{"formula": "CuBSeS", "sg": "Cc", "xc": "DFT-HSE06", "electronic permittivity": 7.40, "refractive index": 2.72, "birefringence": 0.088, "reflectance below the gap": 0.214, "electronic polarisability [Å³ per formula unit]": 10.0}
{"formula": "RhV₃O₉", "sg": "C2/c", "xc": "DFT-r2SCAN", "mean Bader charge (Rh) [e]": 1.65, "mean Bader charge (V) [e]": 2.29, "mean Bader charge (O) [e]": -0.95}